Calculations on Pd/Ir/Ru(0001) at −1.5% strain, 25 °C, 10 Pa with our DFT code (PBE) yield a lowest exchange energy with the second layer of 1.00 eV, a barrier of OH + H of 0.65 eV and a log10 of the cleaning time in seconds of -0.75.

With VASP (RPBE), we obtain for Pd/Pt(111) at +1.5% strain, 140 °C, 100 Pa a lowest exchange energy with the second layer of -0.04 eV, a barrier of O + H of 1.19 eV and a log10 of the cleaning time in seconds of 0.82.

Calculations on the osmium (0001) facet at a temperature of 25 °C, a pressure of 10 Pa and a strain of +1% with our DFT code (PBE) yield a lowest exchange energy with the second layer of 0.00 eV, a barrier of O + H of 1.61 eV, a barrier of OH + H of 0.82 eV and a log10 of the cleaning time in seconds of 13.4.